r2SCAN predicts that Nb$_{14}$S$_{5}$ (Pnma, No. 62) has a nearest-neighbour Nb–S distance of 2.47 Å.